## NF3 (R3m)
HSE06 results
theoretical band-gap energy: 8.79 eV

## KTl2TiBr6 (P-1)
r²SCAN+U+rVV10 results
theoretical band-gap energy: 1.51 eV

## AsS2 (P21)
DD-RSH-CAM+SOC results
theoretical band-gap energy: 2.29 eV

## SrCa2SiO (P4/mmm)
HSE06 results
theoretical band-gap energy: 0.15 eV

## Cs2Sr3I8 (C2/m)
HSE06 results
theoretical band-gap energy: 5.02 eV

## TaZrC2 (P-6)
HISS results
theoretical band-gap energy: 0.00 eV

## tavorite-type Fe(SO4)F (C2/c)
GW (G₀W₀@r²SCAN) results
theoretical band-gap energy: 4.25 eV

## TlAlF4 (P4/mmm)
HSE06 results
theoretical band-gap energy: 5.49 eV

## Tl2AuSn3S8 (R3m)
r²SCAN+rVV10 results
theoretical band-gap energy: 0.00 eV

## Cs4Be3O5 (C2/c)
HSE06 results
theoretical band-gap energy: 4.77 eV

## Y2C, film with its surfaces parallel to the (11-20) planes, about 7 Å thick, with La for the outermost Y
HSE06 results
theoretical band-gap energy: 0.00 eV

## CeY3Rh4P4 (C2), +2% biaxial strain in the (001) plane
HSE06 results
theoretical band-gap energy: 0.00 eV